MnAl (Pm-3m, #221) | r²SCAN (remark: another spin order may be lower) | net moment per formula unit 3.20 μB
Ti2Pd5Au (Pbam) | r²SCAN | total spin moment per formula unit 0.00 μB
RhPt3O8 (P2/m, #10) | HSE03 (remark: another spin order may be lower) | magnetic moment per formula unit 1.00 μB
CrNi (Pm-3m, #221) | HSE06 | total magnetic moment per formula unit 0.00 μB
Ba3CeZrS6 (R-3c) | r2SCAN+rVV10 | total magnetic moment 0.00 μB per formula unit
MnCo2Al (Fm-3m) | HSE06 | net moment 7.29 μB/formula unit
RbP4N7 (Pnma, #62) | r²SCAN | magnetic moment 0.00 μB/formula unit
SnS (Ama2, #40) | r2SCAN+rVV10 | total spin moment 0.00 μB/formula unit
Ba5Ta2O10 (C2, #5) | r²SCAN | net moment 0.00 μB/formula unit
YFe2As2 (I4/mmm, #139) | r²SCAN | total magnetic moment per formula unit 0.00 Bohr magnetons
CuMnSb (I-4m2, #119) | revTPSS | net moment 0.00 μB/formula unit
CsCl-type NiMn | PBEsol | total magnetic moment 4.30 μB per formula unit